At the PBEsol level, BaSrZn2In2 (space group Cm) shows a unit cell volume of 322.6 Å³, a number of formula units Z of 2 and a volume per atom of 26.89 Å³. At the PBEsol level, HfAl3 (space group Fmmm) shows a cell volume V of 271.0 Å³ and a number of atoms in the cell of 16. According to MACE-MPA-0 (machine-learned potential), rhombohedral Sr2RhGa (space group R3m) has a conventional cell volume (hexagonal axes) of 396.2 Å³ and a number of atoms in the cell of 12. According to r2SCAN, orthorhombic Nb5Au2Zn (space group Pmm2) has a unit cell volume (8 atoms) of 138.3 Å³. According to MACE-MPA-0+D3(BJ) (machine-learned potential), monoclinic Sb2AlP2As (space group Cm) (remark: doubtful: it relaxed to a cell whose proportions differ from the given one's by over 8%) has a volume of the conventional unit cell (24 atoms) of 630.7 Å³. According to GAM, rhombohedral CaTcF6 (space group R-3) has a unit cell volume (hexagonal axes) of 448.2 Å³ and a number of atoms in the cell of 24. At the r2SCAN level, GdMg (space group P4/mmm) shows a unit cell volume of 56.52 Å³ and a number of formula units Z of 1. At the PBEsol level, stannite-type CZTSe shows a volume of the unit cell of 363.4 Å³ and a number of formula units Z of 2. At the r2SCAN level, KCuFe2O4 (space group C2/m) shows a unit cell volume of 508.5 Å³, a number of formula units Z of 4 and a volume per atom of 15.89 Å³. According to PET-OMAD-S (machine-learned potential), cubic CaBa3 (space group Fm-3m) has a volume of the unit cell (16 atoms) of 845.8 Å³. At the r2SCAN+rVV10 level, HfSn2S6 (space group P-3m1) shows a volume of the unit cell of 205.6 Å³, a number of formula units Z of 1 and a volume per atom of 22.84 Å³. According to r2SCAN+rVV10, KAgTcCl6 (space group P-31c) has a cell volume of 493.9 Å³ and a number of formula units Z of 2. According to r2SCAN+D3(BJ), PtTa2S4Se2 (space group C2/m) has a volume of the unit cell of 364.4 Å³ and a number of atoms in the cell of 18. At the r2SCAN level, tetragonal Hf2Rh4Pt2B (space group I4/mmm) shows a unit cell volume (Z = 2) of 261.2 Å³. At the r2SCAN level, orthorhombic Sc4CuS2 (space group Cmcm) shows a cell volume V of 535.6 Å³ and a number of atoms in the cell of 28. At the r2SCAN level, tetragonal VCrH4 (space group P4/mmm) shows a cell volume (6 atoms) of 38.46 Å³. According to PBEsol, wurtzite aluminum phosphide (space group P63mc) has a conventional cell volume (Z = 2) of 81.88 Å³ and a volume per atom of 20.47 Å³. According to GFN1-xTB (tight binding), CuPt-ordered GaAlAs2 has a unit-cell volume (hexagonal axes) of 273.8 Å³ and a number of formula units Z of 3. At the PBE level, tetragonal BiPO4 (bismuth phosphate) (space group I41/a) shows a volume of the conventional unit cell of 291.6 Å³ and a number of atoms in the cell of 24. According to r2SCANh, tetragonal BaSrO2 (space group P4/mmm) has a unit cell volume (4 atoms) of 77.12 Å³. At the r2SCAN level, trigonal Ca3As2 (calcium arsenide) (space group P-3m1) shows a cell volume of 141.9 Å³ and a number of formula units Z of 1. At the HSE06 level, tetragonal Hf3NbC2N2 (space group P4/mmm) shows a conventional cell volume of 93.44 Å³ and a number of formula units Z of 1. According to PBEsol, trigonal Ba2Sr7 (space group P-3m1) has a volume of the conventional unit cell of 474.0 Å³, a number of formula units Z of 1 and a volume per atom of 52.66 Å³. According to r2SCAN, Ho3N2Se (space group P63/mmc) has a volume of the unit cell (Z = 2) of 203.2 Å³. According to PBEsol, hexagonal Zr4B2SbS (space group P-6m2) has a volume of the unit cell of 137.8 Å³, a number of atoms in the cell of 8 and a volume per atom of 17.22 Å³. At the MS0 level, trigonal Ga2AlP2As (space group P3m1) shows a cell volume V of 127.0 Å³ and a number of formula units Z of 1. At the r2SCAN level, trigonal CaInVF6 (space group P312) shows a volume of the conventional unit cell (9 atoms) of 158.4 Å³ and a volume per atom of 17.60 Å³. At the r2SCAN level, Ti8C3N4 (space group C2/m) shows a unit-cell volume of 310.8 Å³ and a number of formula units Z of 2. According to PET-MAD-S 1.6 (machine-learned potential), hexagonal RhZn2Ga (space group P63/mmc) has a unit cell volume of 120.7 Å³, a number of formula units Z of 2 and a volume per atom of 15.09 Å³. According to r2SCAN, tetragonal ScMnAsO (space group P4/nmm) has a unit cell volume of 123.3 Å³ and a number of atoms in the cell of 8. According to PBEsol, trigonal CaZn2Al2Ge2 (space group P-3m1) has a conventional cell volume of 140.8 Å³ and a number of atoms in the cell of 7. According to PBE, vacancy-ordered double perovskite cesium hexachloromolybdate(IV) has a unit cell volume of 1184 Å³, a number of atoms in the cell of 36 and a volume per atom of 32.89 Å³.